At the r²SCAN+rVV10 level, monoclinic FeTaTe₃ [P2₁/m] shows an E_hull of 0.0 meV/atom, a crystal binding energy relative to isolated atoms of 4.46 eV/atom, a density of 7.69 g/cm³ and a SOC-corrected formation energy of -0.302 eV/atom.
According to r²SCAN+U, triclinic BaV₃(BO₃)₄ [P1] has an E_hull of 73 meV/atom and a density of 4.16 g/cm³.
At the r²SCAN+rVV10 level, C18H18BNO [P-1] shows an E_hull of 253 meV/atom, a crystal binding energy relative to isolated atoms of 5.04 eV/atom and a density of 1.35 g/cm³.
According to r²SCAN, triclinic Hg₂As₂O₇ [P1̄] has an E_hull of 27 meV/atom, a crystal binding energy relative to isolated atoms of 3.41 eV/atom, a density of 7.02 g/cm³ and a SOC-corrected formation energy of -0.989 eV/atom.